{"compound": "orthorhombic Y2AgS", "space_group": "Cmcm", "method": "r²SCAN", "Bader partial charge averaged over Y sites [e]": 1.67, "Bader partial charge averaged over Ag sites [e]": -1.61, "Bader partial charge averaged over S sites [e]": -1.72}